First-principles data

BaTl2Bi in Fm-3m
functional: DFT (PBEsol)
cell volume V: 513.4 Å³
number of atoms in the cell: 16

In3Ga2P4Sb in Cm
functional: GFN1-xTB (tight binding)
unit-cell volume (20 atoms): 518.1 Å³

Hf3Nb3Ge2Si in P-62m
functional: mBEEF
unit cell volume: 158.0 Å³
number of atoms in the cell: 9

CsV2AsO8 in P-3
functional: r2SCAN meta-GGA
unit cell volume (12 atoms): 193.3 Å³

InGa2Sb3 in I-4m2
functional: r2SCAN meta-GGA
unit cell volume: 371.2 Å³
number of formula units Z: 2

CrFe2 in Fmmm
functional: MEAM (force field)
remark: not the ground state
conventional cell volume: 141.6 Å³
number of formula units Z: 4
volume per atom: 11.80 Å³

Al4Ga2SbAs5 in R3
functional: HSE06 hybrid DFT
volume of the conventional unit cell (hexagonal axes): 861.3 Å³
number of formula units Z: 3
volume per atom: 23.92 Å³

SnSe2O6 in Pa-3
functional: DFT (PBEsol)
unit cell volume (Z = 4): 558.1 Å³

UAl4 in Imma
functional: r2SCAN meta-GGA
unit cell volume: 380.2 Å³
number of formula units Z: 4

Ca3PN3 in P4/mmm
functional: HSEsol
cell volume V: 104.9 Å³
number of atoms in the cell: 7

Pt6SbS11 in P2/m
functional: r2SCAN meta-GGA
volume of the unit cell: 761.4 Å³
number of formula units Z: 2
volume per atom: 21.15 Å³

PbIn2O4 in Cc
functional: DFT (PBE)
cell volume (Z = 4): 546.7 Å³

PtSeS in P21/c
functional: MACE-MPA-0 (machine-learned potential)
remark: doubtful: it relaxed to a cell whose proportions differ from the given one's by over 8%
volume of the conventional unit cell: 304.3 Å³
number of atoms in the cell: 12

Mg3Cu5O8 in Pm
functional: DFT (PBE)
cell volume: 190.2 Å³
number of formula units Z: 1

Cs2GeO3 in P63
functional: DFT (PBEsol)
unit cell volume: 902.2 Å³
number of formula units Z: 6

Pr2ThS5 in Pnma
functional: r2SCAN+rVV10
volume of the conventional unit cell (32 atoms): 757.4 Å³

Ti2V3C4 in C2/m
functional: PET-OMAD-S (machine-learned potential)
conventional cell volume: 181.1 Å³
number of formula units Z: 2

AuAlSe2 in C2/m
functional: rMS-RPBEl
unit-cell volume: 187.4 Å³
number of atoms in the cell: 8

filled skutterudite PrOs4Sb12
functional: r2SCAN meta-GGA
conventional cell volume (Z = 2): 821.4 Å³

Sc6CrO12 in R-3
functional: r2SCAN meta-GGA
unit cell volume (hexagonal axes): 623.6 Å³
number of atoms in the cell: 57

LaIrCl in P-3m1
functional: r2SCAN+rVV10
cell volume: 160.5 Å³
number of formula units Z: 2

PbSe in Cmcm
functional: PET-OMAD-S (machine-learned potential)
unit cell volume: 230.6 Å³
number of atoms in the cell: 8

In3Al2P4N in Imm2
functional: r2SCAN meta-GGA
volume of the unit cell: 419.7 Å³
number of formula units Z: 2
volume per atom: 20.99 Å³

V2Co2SiGe in P-4m2
functional: SevenNet-l3i5 (machine-learned potential)
cell volume: 82.71 Å³
number of atoms in the cell: 6

HfZrRu4Si2 in P4/mmm
functional: r2SCAN meta-GGA
unit cell volume (8 atoms): 117.0 Å³
volume per atom: 14.62 Å³

In4SbAs3 in P-43m
functional: DFT (PBE)
unit-cell volume: 253.9 Å³
number of atoms in the cell: 8

CuCl2 in Pnnm
functional: r2SCAN+rVV10
unit cell volume: 126.8 Å³
number of formula units Z: 2

BaIr2P2 in I4/mmm
functional: r2SCAN meta-GGA
unit-cell volume: 199.9 Å³
number of atoms in the cell: 10

(N2H6)(BF4)2 in P-1
functional: r2SCAN+rVV10
conventional cell volume (18 atoms): 151.6 Å³

Co2Al5 in P63/mmc
functional: r2SCAN meta-GGA
volume of the unit cell: 377.4 Å³
number of atoms in the cell: 28

La2Cu3Si in P63/mmc
functional: r2SCAN meta-GGA
volume of the conventional unit cell (12 atoms): 221.2 Å³

Ag2Bi2Se3S in Imm2
functional: DFT (PBE)
unit cell volume (16 atoms): 396.5 Å³